Cs₂KTiF₆ (space group Fm3̄m, #225) was studied in PBEsol, where its cell volume V (Z = 4) equals 739.2 Å³.
HgCrO₄ (space group Cmcm, #63) was studied in r²SCAN+rVV10, where its conventional cell volume (Z = 4) equals 350.2 Å³.
KB₂F₇ (space group C2, #5) was studied in r²SCAN+rVV10, where its unit cell volume equals 269.6 Å³, its number of formula units Z equals 2 and its volume per atom equals 13.48 Å³.
Within r2SCAN, CaMnBeP2 (space group P-3m1) is found to have a unit cell volume of 176.8 Å³ and a number of formula units Z of 2.
Within r²SCAN+SOC, TaMoN₂ (space group Pmm2, #25) is found to have a cell volume of 41.72 Å³ and a number of atoms in the cell of 4.
Within r2SCAN, CsAlO₂ (space group I4₁/amd, #141) is found to have a unit cell volume of 1290 Å³ and a number of formula units Z of 16.
Within Stillinger-Weber (force field), Cd₄Se₃S (space group P4̄3m, #215) is found to have a conventional cell volume of 215.6 Å³ and a number of formula units Z of 1.
Within rev-vdW-DF2, ScBN2 (space group C2/m) is found to have a unit cell volume (16 atoms) of 147.1 Å³.
KAlNb₂O₆ (space group I4̄2m, #121) was studied in SevenNet-0 (machine-learned potential), where its unit cell volume (Z = 2) equals 242.1 Å³ and its volume per atom equals 12.11 Å³.
Within HSE06+D3, Li₂SrGeTe₄ (space group I4̄2m, #121) is found to have a unit cell volume of 450.7 Å³, a number of atoms in the cell of 16 and a volume per atom of 28.17 Å³.
Ti₄C (space group Pm3̄m, #221) was studied in HSEsol, where its volume of the conventional unit cell (5 atoms) equals 72.76 Å³.
InGa₅P₃As₃ (space group P3m1, #156) was studied in PET-OMat-S+D3(BJ) (machine-learned potential), where its unit cell volume equals 269.1 Å³, its number of formula units Z equals 1 and its volume per atom equals 22.42 Å³.
Within optB88-vdW, InNbCu₄ (space group F4̄3m, #216) (remark: doubtful: a missing or small moment may come from starting with too little spin, or none) is found to have a unit-cell volume (Z = 4) of 346.6 Å³ and a volume per atom of 14.44 Å³.
Within r2SCAN, Gd₃PdAg₂Al₃ (space group P6̄2m, #189) is found to have a unit cell volume of 190.9 Å³ and a number of formula units Z of 1.
Sr8Bi3SbTe2 (space group C2) was studied in r²SCAN+rVV10, where its conventional cell volume (Z = 2) equals 1008 Å³ and its volume per atom equals 35.99 Å³.
La₅Y₃Sb₈ (space group R3̄m, #166) was studied in r2SCAN, where its unit cell volume (hexagonal axes, Z = 3) equals 1597 Å³.
BaHf(BO₃)₂ (space group R3̄c, #167) was studied in r2SCAN, where its volume of the unit cell (hexagonal axes, Z = 6) equals 781.2 Å³.
Mg₂La₂Sb₂O (space group I4/mmm, #139) was studied in r2SCAN, where its volume of the unit cell equals 328.6 Å³ and its number of atoms in the cell equals 14.
Within optB88-vdW, Ru6AlSi (space group P4/mmm) is found to have a conventional cell volume of 110.3 Å³ and a number of formula units Z of 1.
CaGd₂NdSi₈ (space group P4̄m2, #115) was studied in PBE+U, where its conventional cell volume (Z = 1) equals 243.5 Å³ and its volume per atom equals 20.29 Å³.
Mg₃CdS₄ (space group P4̄3m, #215) was studied in HSEsol, where its unit cell volume equals 182.6 Å³ and its number of formula units Z equals 1.
Within HSE06, CsClF (space group I4/mmm, #139) is found to have a volume of the unit cell (Z = 4) of 354.4 Å³.
Within r2SCAN, Ru₂Ni₃Al₅ (space group Cmmm, #65) is found to have a conventional cell volume of 248.2 Å³ and a number of formula units Z of 2.
Within PBEsol, In3CuAl3Ge2 (space group P-62m) is found to have a cell volume V (9 atoms) of 171.3 Å³.